Calculated properties

[r²SCAN] monoclinic Ni2Rh3Pt (space group C2/m): magnetic moment per atom = 0.71 Bohr magnetons per atom
[r²SCAN] trigonal Co19Ir5 (space group P-3m1): bulk modulus B_0 = 226 GPa
[r²SCAN] Fe2CuZn (space group Cmm2): volume per atom = 12.2 Å^3/atom
[r2SCAN+U] Ca2NbWO6 (space group P21/c): bulk modulus B_0 = 176 GPa
[r²SCAN] monoclinic Y3RuGa3 (space group C2/m), point defect v_Ga⁰, Ga-rich limit: ΔE_f = 2.32 eV
[r²SCAN] MgIrPtB (space group Amm2): ε″ (interband, 0.5 eV) = 20, ε″ (interband, 0.75 eV) = 14, ε″ (interband, 1 eV) = 18, ε″ (interband, 1.25 eV) = 18, ε″ (interband, 1.5 eV) = 17, ε″ (interband, 2 eV) = 20
[r2SCAN+rVV10] tetragonal Rb2SnBrCl5 (space group I4mm): m* of holes parallel to the (001) plane = 2.6 mₑ, hole effective mass along the c axis = 1.0 mₑ
[r²SCAN] triclinic Sr2AcReO6 (space group P-1): Re-projected spin moment magnitude from a calculation with spin-orbit coupling = 0.86 μB
[r2SCAN+rVV10] W0.938Cr0.062Te2 (space group P63/mmc), random solid solution: average W–Te nearest-neighbor distance = 2.72 Å, average Cr–Te nearest-neighbor distance = 2.68 Å
[r2SCAN+rVV10] Th3P4-type Th3As4, 600 K: median mean free path of heat carriers = 15 nm, median group velocity of heat-carrying phonons = 2.1 km/s, thermal-conductivity-weighted median phonon lifetime = 7.6 ps
[r2SCAN+rVV10] monoclinic Ba2SnTe2S2 (space group P21/m): mean on-site force constant Φ_ii of Ba = 56 N/m, mean on-site force constant Φ_ii of Sn = 208 N/m, mean on-site force constant Φ_ii of Te = 69 N/m, mean on-site force constant Φ_ii of S = 104 N/m
[TM] orthorhombic Ru2CuAl (space group Pmmm): calculated bandgap = 0.00 eV
[HSE] orthorhombic Sn3HfO8 (space group C222), using the Sn3GeO8 cell parameters: bulk modulus B_0 = 230 GPa
[HSE] tetragonal CsNa2CrO4 (space group I-42m): largest unsigned sphere-projected magnetic moment among chromium sites = 0.80 μB
[r2SCAN+rVV10 with HSE06 band edges] Cd2ZnSe2S (space group Cmc21), Fe on Zn's site: (+/0) charge transition level above the VBM = 0.93 eV, (+/0) charge transition level below the CBM = 1.09 eV
[r2SCAN+rVV10] monoclinic Ca2InBi3 (space group C2/c): average Ca Bader charge = 1.34 e, average In Bader charge = 0.10 e, average Bi Bader charge = -0.93 e